First-principles data

Calculations on Al substituting for Ni in Mn3Ni in Fmmm (1 in 8) with GGA-PBEsol (remark: doubtful) yield a lattice parameter a of 4.972 Å, a lattice constant b of 4.973 Å, a lattice constant c of 13.91 Å, an average nearest-neighbor distance at the 12-coordinate dopant site of 2.530 Å and a change in average atomic volume of 1.450 %.